DFT results

Within diffusion Monte Carlo on cohesion (with LDA's fixed nodes), Ca2ZrS4 [Cmmm] is found to have an E_coh (DMC) of 5.13 eV atom⁻¹. Within diffusion Monte Carlo on cohesion (with LDA's fixed nodes), B2O2S [Cm] is found to have an E_coh (DMC) of 5.95 eV atom⁻¹.